ordered AlP0.8As0.2 in I-4, No. 82
functional: r²SCAN
harmonic average of the effective mass of holes over crystal directions: 0.347 m₀